When LiHBrCl [Cm, #8] is calculated with r2SCAN+rVV10 shifted to the HSE06 gap, the onset of direct absorption at 1 per μm is 6.35 eV, the computed onset above band gap is 0.10 eV, the onset of direct absorption at 10 per μm is 6.84 eV, the direct absorption at 589 nm is 0.00 per μm and the efficiency of an ideal solar cell 0.5 μm thick by direct absorption is 0.0 %.

When Ra₂AgScO₄ [P4/mmm, #123] is calculated with r2SCAN shifted to the HSE06 gap, the onset of direct absorption at 1 per μm is 3.52 eV, the computed onset above band gap is 0.26 eV, the onset of direct absorption at 10 per μm is 3.87 eV, the direct absorption at 589 nm is 0.00 per μm and the efficiency of an ideal solar cell 0.5 μm thick by direct absorption is 1.1 %.

We ran r2SCAN+rVV10 shifted to the HSE06 gap on C₈H₇N₃ [P2₁/c, #14] and found that its onset of direct absorption at 1 per μm is 4.41 eV, its computed onset above band gap is 0.00 eV, its onset of direct absorption at 10 per μm is 4.60 eV, its direct absorption at 589 nm is 0.00 per μm and its efficiency of an ideal solar cell 0.5 μm thick by direct absorption is 0.0 %.

When Cs₂KMg₂Br₇ [I4/mmm, #139] is calculated with r2SCAN+rVV10 shifted to the HSE06 gap, the onset of direct absorption at 1 per μm is 4.88 eV, the computed onset above band gap is 0.39 eV, the onset of direct absorption at 10 per μm is 6.23 eV, the direct absorption at 589 nm is 0.00 per μm and the efficiency of an ideal solar cell 0.5 μm thick by direct absorption is 0.0 %.

We ran r2SCAN shifted to the HSE06 gap on NaAlCr2O8 [C2/m] and found that its onset of direct absorption at 1 per μm is 3.66 eV, its computed onset above band gap is 0.09 eV, its onset of direct absorption at 10 per μm is 3.93 eV, its direct absorption at 589 nm is 0.00 per μm and its efficiency of an ideal solar cell 0.5 μm thick by direct absorption is 0.7 %.

We ran r2SCAN+rVV10 shifted to the HSE06 gap on CsLiThBr₆ [P3̄1c, #163] and found that its onset of direct absorption at 1 per μm is 5.69 eV, its computed onset above band gap is 0.07 eV, its onset of direct absorption at 10 per μm is 5.80 eV, its direct absorption at 589 nm is 0.00 per μm and its efficiency of an ideal solar cell 0.5 μm thick by direct absorption is 0.0 %.

We ran r2SCAN+rVV10 shifted to the HSE06 gap on Sr₆TeSe₂S₃ [C2/m, #12] and found that its onset of direct absorption at 1 per μm is 3.41 eV, its computed onset above band gap is 0.70 eV, its onset of direct absorption at 10 per μm is 3.70 eV, its direct absorption at 589 nm is 0.00 per μm and its efficiency of an ideal solar cell 0.5 μm thick by direct absorption is 3.4 %.

We ran r2SCAN+rVV10 shifted to the HSE06 gap on C₁₈H₁₂ClN₅ [P1̄, #2] and found that its onset of direct absorption at 1 per μm is 4.05 eV, its computed onset above band gap is 0.02 eV, its onset of direct absorption at 10 per μm is 4.10 eV, its direct absorption at 589 nm is 0.00 per μm and its efficiency of an ideal solar cell 0.5 μm thick by direct absorption is 0.0 %.

We ran r2SCAN+rVV10 shifted to the HSE06 gap on Cs₄AuIBr₂ [P2/m, #10] and found that its onset of direct absorption at 1 per μm is 4.01 eV, its computed onset above band gap is 0.11 eV, its onset of direct absorption at 10 per μm is 4.08 eV, its direct absorption at 589 nm is 0.00 per μm and its efficiency of an ideal solar cell 0.5 μm thick by direct absorption is 0.0 %.

When K4(H3AsO4)(HSO4)2(SO4) [P-1] is calculated with r2SCAN shifted to the HSE06 gap, the onset of direct absorption at 1 per μm is 6.97 eV, the computed onset above band gap is 0.56 eV, the onset of direct absorption at 10 per μm is 8.45 eV, the direct absorption at 589 nm is 0.00 per μm and the efficiency of an ideal solar cell 0.5 μm thick by direct absorption is 0.0 %.

When K₃InSi₂O₇ [P6₃/mmc, #194] is calculated with r2SCAN shifted to the HSE06 gap, the onset of direct absorption at 1 per μm is 6.30 eV, the computed onset above band gap is 1.32 eV, the onset of direct absorption at 10 per μm is 6.83 eV, the direct absorption at 589 nm is 0.00 per μm and the efficiency of an ideal solar cell 0.5 μm thick by direct absorption is 0.0 %.

We ran r2SCAN shifted to the HSE06 gap on barium hexafluorohafnate [Cmme, #67] and found that its onset of direct absorption at 1 per μm is 9.68 eV, its computed onset above band gap is 0.16 eV, its onset of direct absorption at 10 per μm is 9.89 eV, its direct absorption at 589 nm is 0.00 per μm and its efficiency of an ideal solar cell 0.5 μm thick by direct absorption is 0.0 %.

We ran r2SCAN shifted to the HSE06 gap on K3Na2TcO6 [C2/m] and found that its onset of direct absorption at 1 per μm is 2.98 eV, its computed onset above band gap is 0.27 eV, its onset of direct absorption at 10 per μm is 3.28 eV, its direct absorption at 589 nm is 0.00 per μm and its efficiency of an ideal solar cell 0.5 μm thick by direct absorption is 4.6 %.

We ran r2SCAN+rVV10 shifted to the HSE06 gap on Cs₃SrCd₂Br₉ [P3̄m1, #164] and found that its onset of direct absorption at 1 per μm is 3.70 eV, its computed onset above band gap is 0.32 eV, its onset of direct absorption at 10 per μm is 4.80 eV, its direct absorption at 589 nm is 0.00 per μm and its efficiency of an ideal solar cell 0.5 μm thick by direct absorption is 0.7 %.

We ran r2SCAN shifted to the HSE06 gap on RbIn(SeO₄)₂ [R3̄, #148] and found that its onset of direct absorption at 1 per μm is 5.64 eV, its computed onset above band gap is 0.66 eV, its onset of direct absorption at 10 per μm is 6.24 eV, its direct absorption at 589 nm is 0.00 per μm and its efficiency of an ideal solar cell 0.5 μm thick by direct absorption is 0.0 %.

When NaMn₂VF₈ [Cmmm, #65] is calculated with r2SCAN+U shifted to the HSE06 gap, the onset of direct absorption at 1 per μm is 3.79 eV, the computed onset above band gap is 0.39 eV, the onset of direct absorption at 10 per μm is 3.84 eV, the direct absorption at 589 nm is 0.00 per μm and the efficiency of an ideal solar cell 0.5 μm thick by direct absorption is 0.3 %.

When Na3Ag3MgBr8 [R-3m] is calculated with r2SCAN+rVV10 shifted to the HSE06 gap, the onset of direct absorption at 1 per μm is 4.61 eV, the computed onset above band gap is 0.80 eV, the onset of direct absorption at 10 per μm is 5.37 eV, the direct absorption at 589 nm is 0.00 per μm and the efficiency of an ideal solar cell 0.5 μm thick by direct absorption is 0.0 %.

We ran r2SCAN shifted to the HSE06 gap on scandium aluminate [P2₁/m, #11] and found that its onset of direct absorption at 1 per μm is 7.04 eV, its computed onset above band gap is 0.26 eV, its onset of direct absorption at 10 per μm is 7.20 eV, its direct absorption at 589 nm is 0.00 per μm and its efficiency of an ideal solar cell 0.5 μm thick by direct absorption is 0.0 %.

When La(CN₂)F [Cmcm, #63] is calculated with r2SCAN shifted to the HSE06 gap, the onset of direct absorption at 1 per μm is 4.72 eV, the computed onset above band gap is 0.77 eV, the onset of direct absorption at 10 per μm is 5.06 eV, the direct absorption at 589 nm is 0.00 per μm and the efficiency of an ideal solar cell 0.5 μm thick by direct absorption is 0.0 %.

When thallium(III) iodate [R3̄, #148] is calculated with r2SCAN+rVV10 shifted to the HSE06 gap, the onset of direct absorption at 1 per μm is 3.62 eV, the computed onset above band gap is 0.05 eV, the onset of direct absorption at 10 per μm is 4.00 eV, the direct absorption at 589 nm is 0.00 per μm and the efficiency of an ideal solar cell 0.5 μm thick by direct absorption is 0.8 %.

We ran r2SCAN shifted to the HSE06 gap on GdDyO2(OH)2 [Pm] (remark: 4f levels left out) and found that its onset of direct absorption at 1 per μm is 6.07 eV, its computed onset above band gap is 0.51 eV, its onset of direct absorption at 10 per μm is 6.34 eV, its direct absorption at 589 nm is 0.00 per μm and its efficiency of an ideal solar cell 0.5 μm thick by direct absorption is 0.0 %.

When MnIn₂Cl₂F₂ [C2/m, #12] is calculated with r2SCAN+U+rVV10 shifted to the HSE06 gap, the onset of direct absorption at 1 per μm is 3.07 eV, the computed onset above band gap is 0.33 eV, the onset of direct absorption at 10 per μm is 3.21 eV, the direct absorption at 589 nm is 0.00 per μm and the efficiency of an ideal solar cell 0.5 μm thick by direct absorption is 3.3 %.

When C₃H₇N₃O₃S [P2₁/c, #14] is calculated with r2SCAN+rVV10 shifted to the HSE06 gap, the onset of direct absorption at 1 per μm is 6.46 eV, the computed onset above band gap is 0.05 eV, the onset of direct absorption at 10 per μm is 7.17 eV, the direct absorption at 589 nm is 0.00 per μm and the efficiency of an ideal solar cell 0.5 μm thick by direct absorption is 0.0 %.

When Cs₂Bi₂Al₂O₇ [P3̄m1, #164] is calculated with r2SCAN shifted to the HSE06 gap, the onset of direct absorption at 1 per μm is 4.76 eV, the computed onset above band gap is 0.05 eV, the onset of direct absorption at 10 per μm is 5.03 eV, the direct absorption at 589 nm is 0.00 per μm and the efficiency of an ideal solar cell 0.5 μm thick by direct absorption is 0.0 %.

We ran r2SCAN shifted to the HSE06 gap on CsMgCl₃·6H₂O [C2/c, #15] and found that its onset of direct absorption at 1 per μm is 6.70 eV, its computed onset above band gap is 0.29 eV, its onset of direct absorption at 10 per μm is 7.45 eV, its direct absorption at 589 nm is 0.00 per μm and its efficiency of an ideal solar cell 0.5 μm thick by direct absorption is 0.0 %.

When C₁₃H₁₂O₅ [P2₁, #4] is calculated with r2SCAN+rVV10 shifted to the HSE06 gap, the onset of direct absorption at 1 per μm is 4.64 eV, the computed onset above band gap is 0.01 eV, the onset of direct absorption at 10 per μm is 4.68 eV, the direct absorption at 589 nm is 0.00 per μm and the efficiency of an ideal solar cell 0.5 μm thick by direct absorption is 0.0 %.

We ran r2SCAN shifted to the HSE06 gap on CaMgMo₂O₈ [I4̄m2, #119] and found that its onset of direct absorption at 1 per μm is 5.40 eV, its computed onset above band gap is 0.18 eV, its onset of direct absorption at 10 per μm is 5.64 eV, its direct absorption at 589 nm is 0.00 per μm and its efficiency of an ideal solar cell 0.5 μm thick by direct absorption is 0.0 %.

We ran r2SCAN+rVV10 shifted to the HSE06 gap on C₁₆H₁₆BrNO₄ [Cc, #9] and found that its onset of direct absorption at 1 per μm is 3.96 eV, its computed onset above band gap is 0.04 eV, its onset of direct absorption at 10 per μm is 3.96 eV, its direct absorption at 589 nm is 0.00 per μm and its efficiency of an ideal solar cell 0.5 μm thick by direct absorption is 0.0 %.

When NaTl2YCl6 [R-3] is calculated with r2SCAN+rVV10 shifted to the HSE06 gap, the onset of direct absorption at 1 per μm is 5.24 eV, the computed onset above band gap is 0.08 eV, the onset of direct absorption at 10 per μm is 5.49 eV, the direct absorption at 589 nm is 0.00 per μm and the efficiency of an ideal solar cell 0.5 μm thick by direct absorption is 0.0 %.

When LaMoN₃ [C2/c, #15] is calculated with r2SCAN shifted to the HSE06 gap, the onset of direct absorption at 1 per μm is 3.12 eV, the computed onset above band gap is 0.02 eV, the onset of direct absorption at 10 per μm is 3.25 eV, the direct absorption at 589 nm is 0.00 per μm and the efficiency of an ideal solar cell 0.5 μm thick by direct absorption is 3.3 %.

When Sr₂ErGaS₅ [Cmc2₁, #36] is calculated with r2SCAN shifted to the HSE06 gap (remark: 4f levels left out), the onset of direct absorption at 1 per μm is 3.01 eV, the computed onset above band gap is 0.12 eV, the onset of direct absorption at 10 per μm is 4.34 eV, the direct absorption at 589 nm is 0.00 per μm and the efficiency of an ideal solar cell 0.5 μm thick by direct absorption is 4.4 %.

When K₂CaThO₄ [P2/m, #10] is calculated with r2SCAN shifted to the HSE06 gap, the onset of direct absorption at 1 per μm is 5.37 eV, the computed onset above band gap is 0.40 eV, the onset of direct absorption at 10 per μm is 6.22 eV, the direct absorption at 589 nm is 0.00 per μm and the efficiency of an ideal solar cell 0.5 μm thick by direct absorption is 0.0 %.